{"compound": "KHI", "space_group": "R3m", "method": "r2SCAN+rVV10", "conduction-band effective mass parallel to the ab plane [m₀]": 0.45, "effective electron mass in the c direction [m₀]": 1.6}